Task: estimate the DFT-r2SCAN result for AgCu2SiSe4 in I-42m.
Answer: ħω_p (intraband, unscreened) 2.37 eV, lowest principal unscreened plasma frequency 2.21 eV, lowest-energy plasmon 16.03 eV, solar absorptance of an opaque sample 72 %, visible transmittance T_vis at a film thickness of 10 nm 88 % and hyperbolic bandwidth 0.00 eV

Task: estimate the DFT-r2SCAN result for orthorhombic Te1 Ti2 in Cmcm.
Answer: ħω_p (intraband, unscreened) 3.24 eV, lowest principal unscreened plasma frequency 3.01 eV, lowest-energy plasmon 18.86 eV, solar absorptance of an opaque sample 44 %, visible transmittance T_vis at a film thickness of 10 nm 22 % and hyperbolic bandwidth 0.00 eV

Q: What does r2SCAN+rVV10 give for monoclinic Bi3 S4 in C2/m?
A: The ħω_p (intraband, unscreened) is 2.72 eV, the lowest principal unscreened plasma frequency is 1.38 eV, the lowest-energy plasmon is 17.08 eV, the solar absorptance of an opaque sample is 61 %, the visible transmittance T_vis at a film thickness of 10 nm is 40 % and the hyperbolic bandwidth is 0.15 eV.

Task: estimate the DFT-r2SCAN result for tetragonal Ge4 La2 Pt3 Sn1 in P-4m2.
Answer: ħω_p (intraband, unscreened) 3.83 eV, lowest principal unscreened plasma frequency 2.22 eV, lowest-energy plasmon 14.10 eV, solar absorptance of an opaque sample 44 %, visible transmittance T_vis at a film thickness of 10 nm 25 % and hyperbolic bandwidth 0.00 eV

Task: estimate the DFT-r2SCAN result for tetragonal As2 Pd1 Zr1 in P4/nmm.
Answer: ħω_p (intraband, unscreened) 4.61 eV, lowest principal unscreened plasma frequency 3.05 eV, lowest-energy plasmon 18.19 eV, −ε′/ε″ (633 nm) 0.25, solar absorptance of an opaque sample 37 % and visible transmittance T_vis at a film thickness of 10 nm 22 %

Q: What does DFT-r2SCAN give for Zr3RuO in Cmcm?
A: The ħω_p (intraband, unscreened) is 3.03 eV, the lowest principal unscreened plasma frequency is 2.77 eV, the lowest-energy plasmon is 9.97 eV, the solar absorptance of an opaque sample is 45 %, the visible transmittance T_vis at a film thickness of 10 nm is 23 % and the hyperbolic bandwidth is 0.00 eV.

Task: estimate the DFT-r2SCAN result for monoclinic Au1 Ba1 Zn1 in C2/m.
Answer: ħω_p (intraband, unscreened) 3.61 eV, lowest principal unscreened plasma frequency 2.79 eV, lowest-energy plasmon 7.43 eV, −ε′/ε″ (633 nm) 0.46, solar absorptance of an opaque sample 39 % and visible transmittance T_vis at a film thickness of 10 nm 36 %

Q: What does DFT-r2SCAN give for hexagonal Ag1 Nb3 S6 in P6_3/mcm?
A: The ħω_p (intraband, unscreened) is 2.50 eV, the lowest principal unscreened plasma frequency is 0.88 eV, the lowest-energy plasmon is 0.94 eV, the photon-energy span of the clear window above the plasmon is 0.80 eV, the solar absorptance of an opaque sample is 68 % and the visible transmittance T_vis at a film thickness of 10 nm is 52 %.

Q: What does DFT-r2SCAN give for tetragonal Cd1 In3 Mg4 in P4/mmm?
A: The ħω_p (intraband, unscreened) is 8.89 eV, the lowest principal unscreened plasma frequency is 8.06 eV, the lowest-energy plasmon is 11.12 eV, the −ε′/ε″ (633 nm) is 1.2, the solar absorptance of an opaque sample is 15 % and the visible transmittance T_vis at a film thickness of 10 nm is 16 %.

Q: What does DFT-r2SCAN give for Y2RhIr4B4 in Fmmm?
A: The ħω_p (intraband, unscreened) is 3.09 eV, the lowest principal unscreened plasma frequency is 2.43 eV, the lowest-energy plasmon is 17.18 eV, the solar absorptance of an opaque sample is 49 %, the visible transmittance T_vis at a film thickness of 10 nm is 23 % and the hyperbolic bandwidth is 0.00 eV.

Q: What does DFT-r2SCAN give for tetragonal Co2 Pt3 in I4/mmm?
A: The ħω_p (intraband, unscreened) is 6.69 eV, the lowest principal unscreened plasma frequency is 5.22 eV, the −ε′/ε″ (633 nm) is 0.51, the solar absorptance of an opaque sample is 29 %, the visible transmittance T_vis at a film thickness of 10 nm is 16 % and the hyperbolic bandwidth is 0.00 eV.

Q: What does DFT-r2SCAN give for rhombohedral Ni3 Sn2 Ti2 in R3m?
A: The ħω_p (intraband, unscreened) is 2.09 eV, the lowest-energy plasmon is 15.55 eV, the solar absorptance of an opaque sample is 51 %, the visible transmittance T_vis at a film thickness of 10 nm is 25 %, the hyperbolic bandwidth is 0.00 eV and the ⟨ε2^inter⟩ (800–2500 nm) is 26.

Q: What does DFT-r2SCAN give for tetragonal Cu2 Ga1 Ge1 Li4 in P-4m2?
A: The ħω_p (intraband, unscreened) is 6.61 eV, the lowest principal unscreened plasma frequency is 5.96 eV, the lowest-energy plasmon is 2.78 eV, the photon-energy span of the clear window above the plasmon is 0.00 eV, the −ε′/ε″ (633 nm) is 4.6 and the solar absorptance of an opaque sample is 21 %.

Q: What does DFT-r2SCAN give for La2Co in C2/m?
A: The ħω_p (intraband, unscreened) is 2.82 eV, the lowest principal unscreened plasma frequency is 1.83 eV, the lowest-energy plasmon is 11.16 eV, the solar absorptance of an opaque sample is 41 %, the visible transmittance T_vis at a film thickness of 10 nm is 20 % and the hyperbolic bandwidth is 0.00 eV.

Task: estimate the DFT-r2SCAN result for Ba2Pt6GaSi in R-3m.
Answer: ħω_p (intraband, unscreened) 3.22 eV, lowest principal unscreened plasma frequency 1.69 eV, lowest-energy plasmon 11.30 eV, solar absorptance of an opaque sample 46 %, visible transmittance T_vis at a film thickness of 10 nm 27 % and hyperbolic bandwidth 0.00 eV

Task: estimate the DFT-r2SCAN result for orthorhombic S2 Se1 Y3 in Immm.
Answer: ħω_p (intraband, unscreened) 5.75 eV, lowest principal unscreened plasma frequency 4.51 eV, lowest-energy plasmon 2.86 eV, photon-energy span of the clear window above the plasmon 0.00 eV, −ε′/ε″ (633 nm) 3.2 and solar absorptance of an opaque sample 25 %

Q: What does DFT-r2SCAN give for FeCo2Ir in Fm-3m?
A: The ħω_p (intraband, unscreened) is 6.77 eV, the lowest-energy plasmon is 15.73 eV, the −ε′/ε″ (633 nm) is 0.08, the solar absorptance of an opaque sample is 35 %, the visible transmittance T_vis at a film thickness of 10 nm is 19 % and the ⟨ε2^inter⟩ (800–2500 nm) is 24.

Task: estimate the DFT-r2SCAN result for hexagonal Bi3 Pd1 Zr5 in P6_3/mcm.
Answer: ħω_p (intraband, unscreened) 2.88 eV, lowest principal unscreened plasma frequency 1.92 eV, lowest-energy plasmon 16.39 eV, solar absorptance of an opaque sample 46 %, visible transmittance T_vis at a film thickness of 10 nm 27 % and hyperbolic bandwidth 0.00 eV

Q: What does DFT-r2SCAN give for CaTi2N3 in Immm?
A: The ħω_p (intraband, unscreened) is 2.89 eV, the lowest principal unscreened plasma frequency is 2.48 eV, the lowest-energy plasmon is 12.62 eV, the interband absorption onset energy is 0.33 eV, the solar absorptance of an opaque sample is 67 % and the visible transmittance T_vis at a film thickness of 10 nm is 58 %.

Q: What does DFT-r2SCAN give for Cu2Au4Zn3 in C2/m?
A: The ħω_p (intraband, unscreened) is 7.81 eV, the lowest principal unscreened plasma frequency is 7.13 eV, the −ε′/ε″ (633 nm) is 2.2, the solar absorptance of an opaque sample is 21 %, the visible transmittance T_vis at a film thickness of 10 nm is 40 % and the hyperbolic bandwidth is 0.00 eV.

Task: estimate the DFT-r2SCAN result for trigonal Al8 Sc3 Zr1 in P3m1.
Answer: ħω_p (intraband, unscreened) 3.01 eV, lowest principal unscreened plasma frequency 2.64 eV, lowest-energy plasmon 15.39 eV, solar absorptance of an opaque sample 41 %, visible transmittance T_vis at a film thickness of 10 nm 18 % and hyperbolic bandwidth 0.00 eV

Q: What does r2SCAN+rVV10 give for monoclinic As1 Sn1 Te2 Y4 in P2/m?
A: The ħω_p (intraband, unscreened) is 3.45 eV, the lowest principal unscreened plasma frequency is 3.26 eV, the lowest-energy plasmon is 15.57 eV, the solar absorptance of an opaque sample is 63 %, the visible transmittance T_vis at a film thickness of 10 nm is 44 % and the hyperbolic bandwidth is 0.00 eV.

Q: What does DFT-r2SCAN give for tetragonal Ga1 La1 Si1 in I4_1md?
A: The ħω_p (intraband, unscreened) is 2.47 eV, the lowest principal unscreened plasma frequency is 2.38 eV, the lowest-energy plasmon is 13.99 eV, the solar absorptance of an opaque sample is 46 %, the visible transmittance T_vis at a film thickness of 10 nm is 31 % and the hyperbolic bandwidth is 0.00 eV.

Q: What does DFT-r2SCAN give for tetragonal Cu1 Ir3 Y4 in P4/mmm?
A: The ħω_p (intraband, unscreened) is 4.65 eV, the lowest principal unscreened plasma frequency is 4.58 eV, the lowest-energy plasmon is 10.88 eV, the −ε′/ε″ (633 nm) is 0.48, the solar absorptance of an opaque sample is 40 % and the visible transmittance T_vis at a film thickness of 10 nm is 44 %.